Computed values

Task: estimate the PBEsol+DMFT result for Ta3FeNi [Cmme] (2 + 2 superlattice).
Answer: electronic specific heat coefficient C_el/T 34.485 mJ/(mol K²)